DFT results

crystal & space group & case & method & result \\
\hline
Be2SnSiSb4 & I-4 & - & PET-MAD-S 1.6 (machine-learned potential) & polycrystalline shear modulus in the Voigt-Reuss-Hill approximation 34.97 GPa; polycrystalline Young's modulus (Hill) 86.80 GPa; second-order elastic constant C11 88.42 GPa; second-order elastic constant C12 39.58 GPa; second-order elastic constant C13 39.07 GPa; second-order elastic constant C33 90.38 GPa \\
Y2Zn2Ge3 & #63 & - & r2SCAN & maximum ρλ over the transport axes 62.0 ×10⁻¹⁶ Ω m² \\
PtCoO2 delafossite & - & - & PBEsol & atomic volume 10.1 Å³ per atom \\
Cu(N2)(AsF6) & #62 & spin polarization neglected & r²SCAN+rVV10 & mass density 3.40 g/cm3; cohesive energy (E_coh) 3.89 eV per atom \\